Crystal; Space group; System; lab value; Theory; Result
InSnCl3; R3c; -; -; r2SCAN+rVV10; "calculated least direct gap 3.26 eV; calculated band gap with spin-orbit coupling 3.17 eV"
CaRu2O5; P4_2/mnm; -; -; HSE06; "calculated least direct gap 1.81 eV; density 5.75 g/cm³"
Zn2Mn(PO4)2; P2_1/c; -; -; HSE06; calculated least direct gap 4.47 eV
C10H10N12NiO2; P21/c; -; -; HSE06; calculated least direct gap 3.76 eV
Cs2LiRhH6; P-3m1; -; -; HSE06; "calculated least direct gap 4.67 eV; calculated band gap with spin-orbit coupling 4.55 eV"
LaYMgO4; P2_1/m; -; -; r2SCAN+rVV10; calculated least direct gap 4.30 eV
CaNiF4; C2/c; -; -; HSE06; calculated least direct gap 5.79 eV
calcium ferrite-type SrIn2O4; -; on the r2SCAN structure; band gap 3.6 eV (tunnel structure); r2SCANh; calculated least direct gap 3.43 eV